Computed values

| crystal | space group | case | functional | result |
|---|---|---|---|---|
| AgGaS₀.₅Te₁.₅ | I4̄2d | random substitutional alloy | r2SCAN+rVV10 | ⟨dNN(Ag–Te)⟩ 2.78 angstrom; ⟨dNN(Ag–S)⟩ 2.55 angstrom; ⟨dNN(Ga–Te)⟩ 2.62 angstrom; ⟨dNN(Ga–S)⟩ 2.33 angstrom |
| Mg₀.₈₈₆Cd₀.₁₁₄Te | F4̄3m | random substitutional alloy | r2SCAN+rVV10 | ⟨dNN(Cd–Te)⟩ 2.83 angstrom; ⟨dNN(Mg–Te)⟩ 2.79 angstrom |
| HgTe₀.₃₈₁Se₀.₆₁₉ | P3₂21 | random substitutional alloy | r2SCAN+rVV10 | ⟨dNN(Hg–Se)⟩ 2.54 angstrom; ⟨dNN(Hg–Te)⟩ 2.69 angstrom |
| Sc0.25Zr0.75Ni2Sn | Fm-3m | random alloy | r2SCAN | ⟨dNN(Sc–Ni)⟩ 2.75 angstrom; ⟨dNN(Zr–Ni)⟩ 2.70 angstrom |
| Cr₀.₀₈₃Sb₁.₉₁₇S₃ | Pnma | random substitutional alloy | r2SCAN+rVV10 | ⟨dNN(Sb–S)⟩ 2.67 angstrom; ⟨dNN(Cr–S)⟩ 2.41 angstrom |
| Mg₀.₆₂₂Pb₀.₃₇₈Se | Fm3̄m | random substitutional alloy | r2SCAN+rVV10 | ⟨dNN(Pb–Se)⟩ 3.00 angstrom; ⟨dNN(Mg–Se)⟩ 2.81 angstrom |
| Nb3Si1.5Ga0.5 | P4/mbm | random alloy | r2SCAN | ⟨dNN(Nb–Si)⟩ 2.66 angstrom; ⟨dNN(Nb–Ga)⟩ 2.70 angstrom; mean separation between nearest-neighbor silicon atoms 2.42 angstrom; ⟨dNN(Si–Ga)⟩ 2.44 angstrom; mean separation between nearest-neighbor gallium atoms 2.44 angstrom |
| LaIn0.5Sc0.5O3 | Pnma | random alloy | r2SCAN | ⟨dNN(In–O)⟩ 2.16 angstrom; ⟨dNN(Sc–O)⟩ 2.11 angstrom |